Within PET-OMat-S (machine-learned potential), cubic sodium tetraselenoantimonate (+0.5% biaxial strain in the (001) plane) is found to have an energy relative to the unstrained cell of 0.139 meV/atom and a mean in-plane stress, positive in tension of 0.152 GPa.
KMgSb (P4/nmm) (-3% biaxial strain in the (110) plane) was studied in LDA, where its energy relative to the unstrained cell equals 11.22 meV/atom and its mean in-plane stress, positive in tension equals -2.104 GPa.
Within LDA, Ge2STe (Pm) (+4.5% shear strain between [001] and [010]) is found to have an energy relative to the unstrained cell of 1.801 meV/atom and a shear stress of 0.532 GPa.
Sr2HfZrN4 (C2/m, No. 12) (+4.5% uniaxial strain along [100]) was studied in PBEsol, where its energy relative to the unstrained cell equals 27.12 meV/atom and its uniaxial stress, positive in tension equals 13.63 GPa.
MgO (Fm-3m) (+1.6% uniaxial strain along [001], other dimensions held) was studied in PET-OMAD-S (machine-learned potential), where its energy relative to the unstrained cell equals 2.089 meV/atom and its uniaxial stress, positive in tension equals 4.284 GPa.
zinc-blende gallium monoarsenide (-4.5% biaxial strain in the (001) plane) was studied in GFN1-xTB (tight binding), where its energy relative to the unstrained cell equals 28.45 meV/atom and its mean in-plane stress, positive in tension equals -4.537 GPa.
Within LDA, zinc-blende indium monophosphide (-1% uniaxial strain along [111]) is found to have an energy relative to the unstrained cell of 0.859 meV/atom and a uniaxial stress, positive in tension of -1.103 GPa.
α-gallium mononitride (-3% biaxial strain in the (0001) plane) was studied in Tersoff (force field), where its energy relative to the unstrained cell equals 28.17 meV/atom and its mean in-plane stress, positive in tension equals -13.62 GPa.